Computed values

Calculations on a lithium–lithium defect pair (Li_Zn–Li_Zn) in sphalerite ZnSe with HSE06 yield a metastable (-/0) charge transition level above the VBM of 0.55 eV, a metastable (-/0) charge transition level below the CBM of 1.86 eV, a metastable (2-/-) charge transition level above the VBM of 0.48 eV and a metastable (2-/-) charge transition level below the CBM of 1.94 eV. With r2SCAN, we obtain for P on Si's site next to interstitial H in 4H-SiC in P63mc a metastable (+/2+) charge transition level above the VBM of 1.31 eV and a metastable (0/+) charge transition level above the VBM of 0.56 eV. Calculations on a tantalum–strontium defect pair (Ta_Hf–Sr_Hf) in HfO₂ in Pca2₁ with r2SCAN (remark: the host may rearrange around Sr_Hf–Ta_Hf(+1)) yield a metastable (0/+) charge transition level above the VBM of 0.20 eV. With r2SCAN, we obtain for a sulfur–indium defect pair (S_O–In_Ga) in beta-Ga₂O₃ in C2/m (remark: In_Ga–S_O(+4) may not be converged) a metastable (3+/4+) charge transition level above the VBM of 0.64 eV.